DFT results

AlIn3O6 [Pna2_1, No. 33] by DFT (r2SCAN) -> unit cell volume 498.0 Å³, number of formula units Z 4, volume per atom 12.45 Å³
pyrite-type PbO2 [Pa-3] by HISS -> unit cell volume 146.3 Å³, number of formula units Z 4, volume per atom 12.19 Å³
LiCu2Sn [P63/mmc] by DFT (r2SCAN) -> unit-cell volume (Z = 2) 119.8 Å³
wolframite nickel tungstate by DFT-PBEsol -> cell volume V (12 atoms) 124.2 Å³